DFT results

Cs2CdI4 (cesium tetraiodocadmate) in No. 36 / r2SCAN+rVV10 / volume of the conventional unit cell (Z = 4) 1465 Å³